(100)-oriented Y2NiRu surface (P4/mmm, tetragonal), terminated by half a layer of Y, with NiRu beneath
functional: DFT-r2SCAN
displacement of surface yttrium atoms away from the middle of the slab: -0.23 angstrom

KSb2Se4 (P-1), (011) surface, ending in Se over Se and K
functional: r²SCAN+rVV10
displacement of surface selenium atoms away from the middle of the slab: -0.12 angstrom

(100)-oriented cubic Laves phase UMn2 surface, terminated by half a layer of U, with 2 Mn beneath
functional: DFT-r2SCAN
displacement of surface uranium atoms away from the middle of the slab: -0.18 angstrom

(110)-oriented BaBi2F8 surface (C2/m, monoclinic), F-terminated, with BiF beneath
functional: DFT-r2SCAN
displacement of surface fluorine atoms away from the middle of the slab: -0.20 angstrom

(100)-oriented ZrTi2N surface (Cmmm, orthorhombic), ZrTi2N-terminated, with ZrTi2N beneath
functional: DFT-r2SCAN
displacement of surface titanium atoms away from the middle of the slab: -0.05 angstrom
displacement of surface nitrogen atoms away from the middle of the slab: 0.10 angstrom
displacement of surface zirconium atoms away from the middle of the slab: -0.10 angstrom

MgGa5O8 (F-43m), (110) surface, ending in half a plane of O over half a plane of Ga, half a plane of O and MgGa3O4
functional: DFT-r2SCAN
displacement of surface oxygen atoms away from the middle of the slab: -0.04 angstrom

KMo2O2Cl7 (C2/c), (010) surface, ending in KCl3 over 2 Cl and O2Cl2
functional: r²SCAN+U+rVV10
displacement of surface chlorine atoms away from the middle of the slab: 0.04 angstrom
displacement of surface potassium atoms away from the middle of the slab: -0.23 angstrom

MnGa2Se4 (I-4), (100) surface, ending in half a plane of Se over MnGa2
functional: DFT-r2SCAN
displacement of surface selenium atoms away from the middle of the slab: 0.10 angstrom

(10-1)-oriented HfTiO4 surface (P2/c, monoclinic), O-terminated, with HfTiO2 beneath
functional: DFT-r2SCAN
displacement of surface oxygen atoms away from the middle of the slab: 0.21 angstrom

CrBr2 (C2/m), (001) surface, ending in Br over Cr
functional: r²SCAN+U+rVV10
displacement of surface bromine atoms away from the middle of the slab: 0.02 angstrom

(001)-oriented LaPdCd2 surface (Cmcm, orthorhombic), Cd-terminated, with LaPd beneath
functional: DFT-r2SCAN
displacement of surface cadmium atoms away from the middle of the slab: -0.10 angstrom

(001)-oriented Y2Pd5Si2 surface (P4/mmm, tetragonal), terminated by half a layer of Y, with Si beneath
functional: DFT-r2SCAN
displacement of surface yttrium atoms away from the middle of the slab: -0.37 angstrom

Cd2SnAs4 (Pnma), (101) surface, ending in Cd2As over As
functional: r²SCAN+rVV10
displacement of surface arsenic atoms away from the middle of the slab: 0.11 angstrom
displacement of surface cadmium atoms away from the middle of the slab: -1.01 angstrom

(311)-oriented SrSn(PO4)2 surface (C2/c, monoclinic), terminated by half a layer of O, with half a layer of O and O beneath
functional: DFT-r2SCAN
displacement of surface oxygen atoms away from the middle of the slab: -0.10 angstrom

(010)-oriented monoclinic Sr2CoWO6 surface, O-terminated, with O beneath
functional: r²SCAN+U
displacement of surface oxygen atoms away from the middle of the slab: -0.16 angstrom

(11-1)-oriented BaAgAsS3 surface (C2/m, monoclinic), terminated by half a layer of S, with As beneath
functional: r²SCAN+rVV10
displacement of surface sulfur atoms away from the middle of the slab: -0.16 angstrom